Cl8K6Mg in Fm-3m, cubic was studied in r²SCAN, harmonic, where its first phonon band gap edge ratio from r2SCAN (upper/lower, 1 when there is no gap) equals 1.14, its vibrational zero-point energy at the r²SCAN level equals 24.7 meV per atom and its S_vib(298 K, r2SCAN) equals 580 J/(mol K).

PdGe2 in Pnnm was studied in r²SCAN, harmonic, where its first phonon band gap edge ratio from r2SCAN (upper/lower, 1 when there is no gap) equals 1, its vibrational zero-point energy at the r²SCAN level equals 27.5 meV per atom and its S_vib(298 K, r2SCAN) equals 108.0 J/(mol K).

Ba2S4Sn in P2_1/c, monoclinic was studied in r²SCAN, harmonic, where its first phonon band gap edge ratio from r2SCAN (upper/lower, 1 when there is no gap) equals 1.06, its vibrational zero-point energy at the r²SCAN level equals 29.8 meV per atom and its S_vib(298 K, r2SCAN) equals 265.3 J/(mol K).

PtGa in Pnma was studied in r²SCAN, harmonic, where its first phonon band gap edge ratio from r2SCAN (upper/lower, 1 when there is no gap) equals 1, its vibrational zero-point energy at the r²SCAN level equals 25.3 meV per atom and its S_vib(298 K, r2SCAN) equals 77.6 J/(mol K).

Al2MoO6 in P4_2/mnm, tetragonal was studied in r²SCAN, harmonic, where its first phonon band gap edge ratio from r2SCAN (upper/lower, 1 when there is no gap) equals 1, its vibrational zero-point energy at the r²SCAN level equals 82.9 meV per atom and its S_vib(298 K, r2SCAN) equals 120.6 J/(mol K).

Within r²SCAN+rVV10, harmonic, LiGdCuTe4 in Pmm2 is found to have a first phonon band gap edge ratio from r2SCAN (upper/lower, 1 when there is no gap) of 1.07, a vibrational zero-point energy at the r²SCAN level of 23.7 meV per atom, a S_vib(298 K, r2SCAN) of 308.0 J/(mol K) and a volumetric heat capacity at 298 K in the harmonic approximation (r2SCAN) of 1.455 MJ/(m³·K).

Within r²SCAN, harmonic, R-Nb2O5 in C2/m is found to have a first phonon band gap edge ratio from r2SCAN (upper/lower, 1 when there is no gap) of 1, a vibrational zero-point energy at the r²SCAN level of 70.6 meV per atom and a S_vib(298 K, r2SCAN) of 131.6 J/(mol K). When Nb2O5 (monoclinic) is measured, the standard entropy is 137 J/(mol K) (298 K).

Within r²SCAN, harmonic, ScRuP in P-62m is found to have a first phonon band gap edge ratio from r2SCAN (upper/lower, 1 when there is no gap) of 1, a vibrational zero-point energy at the r²SCAN level of 44.1 meV per atom and a S_vib(298 K, r2SCAN) of 77.1 J/(mol K).

C21N in P-1, triclinic was studied in r²SCAN+rVV10, harmonic, where its first phonon band gap edge ratio from r2SCAN (upper/lower, 1 when there is no gap) equals 1, its vibrational zero-point energy at the r²SCAN level equals 172.8 meV per atom and its S_vib(298 K, r2SCAN) equals 128 J/(mol K).

Within r²SCAN, harmonic, SrInAlTe4 in P4/nbm is found to have a first phonon band gap edge ratio from r2SCAN (upper/lower, 1 when there is no gap) of 1.09, a vibrational zero-point energy at the r²SCAN level of 22.7 meV per atom and a S_vib(298 K, r2SCAN) of 307.3 J/(mol K).

Within r²SCAN, harmonic, HgMg2Te3 in Cc, monoclinic is found to have a first phonon band gap edge ratio from r2SCAN (upper/lower, 1 when there is no gap) of 1.77, a vibrational zero-point energy at the r²SCAN level of 24.7 meV per atom and a S_vib(298 K, r2SCAN) of 259.8 J/(mol K).

Within r²SCAN+rVV10, harmonic, CaNi3Zn2 in Cmmm, orthorhombic is found to have a first phonon band gap edge ratio from r2SCAN (upper/lower, 1 when there is no gap) of 1, a vibrational zero-point energy at the r²SCAN level of 32.5 meV per atom and a S_vib(298 K, r2SCAN) of 189.6 J/(mol K).

B2 YRh in Pm-3m was studied in r²SCAN, harmonic, where its first phonon band gap edge ratio from r2SCAN (upper/lower, 1 when there is no gap) equals 1, its vibrational zero-point energy at the r²SCAN level equals 23.8 meV per atom and its S_vib(298 K, r2SCAN) equals 77.6 J/(mol K).

Within r²SCAN, harmonic, La2N5Th2Ti in Immm, orthorhombic is found to have a first phonon band gap edge ratio from r2SCAN (upper/lower, 1 when there is no gap) of 1.19, a vibrational zero-point energy at the r²SCAN level of 47.2 meV per atom and a S_vib(298 K, r2SCAN) of 266 J/(mol K).

Within r²SCAN, harmonic, B1 calcia (CaO) is found to have a first phonon band gap edge ratio from r2SCAN (upper/lower, 1 when there is no gap) of 1, a vibrational zero-point energy at the r²SCAN level of 54.9 meV per atom and a S_vib(298 K, r2SCAN) of 39.6 J/(mol K). In the lab, it shows a standard entropy of 38.1 J/(mol K) (298.15 K).

Within r²SCAN+rVV10, harmonic, CdGa2P4Sn in I-4, tetragonal is found to have a first phonon band gap edge ratio from r2SCAN (upper/lower, 1 when there is no gap) of 1.39, a vibrational zero-point energy at the r²SCAN level of 42.1 meV per atom and a S_vib(298 K, r2SCAN) of 232.0 J/(mol K).